formula, space group, functional, result
Ca2FeRhO6, P21/c, r2SCAN+U, states at the Fermi level per eV per atom of its element (Ca 3d) 0.024; states at the Fermi level per eV per atom of its element (Fe 3d) 0.057; states at the Fermi level per eV per atom of its element (Rh 4d) 0.93; states at the Fermi level per eV per atom of its element (O 2p) 0.16
Ti3CP, "Cmcm, #63", r2SCAN, states at the Fermi level per eV per atom of its element (Ti 3d) 0.67; states at the Fermi level per eV per atom of its element (C 2p) 0.057; states at the Fermi level per eV per atom of its element (P 3p) 0.046